DFT results

compound	symmetry	system	theory	remark	result
BaCu2Sb2	P4/nmm	-	HISS	-	calculated bandgap energy 0.00 eV
RbLiLu2O4	Cmcm	-	HSE06	-	calculated bandgap energy 5.28 eV
NZP-type KZr2(PO4)3	-	for T = 300 K	r²SCAN	-	cubic force at classical thermal amplitudes (% of harmonic) 13
NaBiZn2F8	Cmmm, orthorhombic	-	HSE06	-	calculated min. direct gap 6.17 eV; calculated band gap with SOC 5.13 eV; calculated direct gap Eg,dir with spin-orbit coupling included 5.31 eV
RbHfF5	Cmce, orthorhombic	scandium dopant on a hafnium site (ScHf)	r²SCAN with HSE06 band edges	-	unpaired-electron count n_unp at a net charge of +1 0.00; unpaired-electron count n_unp at a net charge of 0 1; unpaired-electron count n_unp at a net charge of -1 0.00
Ba2PdO2F2	I4/mmm, tetragonal	-	r²SCAN	-	bulk/shear modulus ratio 2.27; P-wave velocity VP 4.81 km/s; transverse elastic wave velocity vt 2.53 km/s; average sound velocity 2.83 km/s; Debye temperature θD 326 K; minimum phonon thermal conductivity 0.82 W/mK
MgNiGe	Pnma	-	r²SCAN	-	mean coefficient of linear thermal expansion at 100 K 8.4 ppm/°C; mean coefficient of linear thermal expansion at 200 K 12.9 ppm/°C; mean coefficient of linear thermal expansion at 300 K 14.2 ppm/°C; mean coefficient of linear thermal expansion at 400 K 14.7 ppm/°C; mean coefficient of linear thermal expansion at 500 K 14.9 ppm/°C; mean coefficient of linear thermal expansion at 700 K 15.2 ppm/°C
HfZr3C4	Pm-3m, cubic	-	vdW-DF-cx	doubtful: it includes the strain energy of another functional's geometry	mixing energy relative to ZrC and HfC in the Fm-3m structure 2.312 meV atom⁻¹
WFe2Rh5	I4/mmm, tetragonal	-	r²SCAN	-	bulk modulus B 255 GPa
Hf6C5O	C2/m, monoclinic	-	r²SCAN	-	stiffness matrix element C44 194 GPa; stiffness matrix element C55 197 GPa; stiffness matrix element C66 190 GPa; stiffness matrix element C15 -6.3 GPa; stiffness matrix element C25 11.0 GPa; stiffness matrix element C35 2.2 GPa
Tl2Sc2NpS6	C2/m, monoclinic	-	r²SCAN+rVV10	-	Np 5f-band center vs. VBM (occupied states) -0.59 eV; number of 3p electrons per sulfur atom in filled states 4.6; S 3p-band center vs. VBM (occupied states) -2.19 eV
CuIn2Se3S	P1, triclinic	-	r²SCAN+rVV10	-	magnitude of the S quadrupole coupling constant 14.0 MHz; highest zero-field quadrupole resonance frequency of the S nuclei 7.15 MHz
enargite-type Cu3SbS4	-	hole-type charge carriers	r²SCAN + spin-orbit coupling	The undoped crystal's own electrons and holes change the coefficient by 10 μV/K or more up to 10²⁰ per cm³ at 300 K, up to 10²⁰ at 600 K and up to 10²¹ at 900 K, and the second set's often at heavier doping and lower temperature too. Those values, of which some even have their sign reversed, hang on the gap, and on giving electrons and holes the same relaxation time. r2SCAN usually makes a gap too narrow. HSE06 gives these bands a gap of 0.49 eV	maximum S²σ/τ at 300 K for abs(S) ≥ 100 μV/K 8.6 ×10¹⁰ W/(m K² s)
TiV2O4	Cmmm	double counting: following, bands: pbesol, kelvin: 600	PBEsol+DMFT at 600 K	-	smaller of the magnetic-ion shares of the valence and conduction band edge states in DMFT, taken as 0 when no gap exists or a wide band sets it 35 %
CaGaAlSe4	P4/nbm, tetragonal	for T = 600 K	r²SCAN+rVV10	-	median phonon mean free path for heat conduction 10 nm; median group velocity vg of the heat carriers 2.3 km/s; median relaxation time of heat-carrying phonons 4.0 ps
MnAu6Ag2	C2/m	(100) surface, 8.6 Å film	r²SCAN+rVV10	-	N(E) within ~0.2 eV of EF 0.280 states/eV per atom; largest atomic spin magnetic moment 4.436 Bohr magnetons
NbVMo3	C2/c, monoclinic	titanium dopant on a molybdenum site (Ti_Mo) (next to 7 Mo, 6 Nb and 1 V), 1/18 substitution	HSE06	-	N(E) within ~0.4 eV of EF 0.589 states/eV per atom
RaNiIO6	P312	-	r²SCAN	-	ΔEf -1.27 eV per atom
Rb3NaAu2As2	Pm, monoclinic	-	r²SCAN+rVV10	-	conduction-band density-of-states effective mass 0.41 m_0; CB effective density of states at 300 K 6.6e+18 per cm³; gap to the next-higher conduction band 0.55 eV; hole effective mass mp* 2.7 m_0; hole density-of-states effective mass 4.2 m_0; valence-band effective DOS at 300 K 2.1e+20 per cm³
La2Cu2O5 (0 0 1)	C2/c, monoclinic	terminated by Cu over CuO2, from the bulk band edges	r²SCAN	-	E_vac − E_CBM 4.45 eV
Sr4CoRe2O12	R-3m, rhombohedral	-	r²SCAN+U shifted to the HSE06 gap	-	calculated excess of the optical onset over the energy gap 0.24 eV; photon energy at which the direct absorption coefficient reaches 10 μm⁻¹ 2.53 eV; direct optical absorption coefficient α at λ = 589 nm 0.00 per μm; ideal PCE at 0.5 μm absorber thickness (direct transitions only) 15.3 %
Mg4Pd2Au3	C2/m, monoclinic	-	r²SCAN	-	volume-normalised absorption cross-section of a small spherical particle in water over 400–700 nm 27 μm²/μm³; volume-normalised absorption cross-section of a small spherical particle in water over 700–1350 nm 2.4 μm²/μm³
YPt2Al (11-20)	R-3m, rhombohedral	thickness t = 6.5 Å	optB88-vdW	-	N(E) within ~0.2 eV of EF 0.478 states/eV per atom
SrV4O10 (0 0 1)	P-1, triclinic	-	r²SCAN+rVV10	-	depth of the conduction band minimum below the vacuum level in semilocal DFT 4.83 eV; surface semi-local DFT ionization potential (IP) 5.44 eV